* digallium triselenide (Ga2Se3) (Pnma): r2SCAN+rVV10 volume of the conventional unit cell (Z = 4) 517.1 Å³, volume per atom 25.85 Å³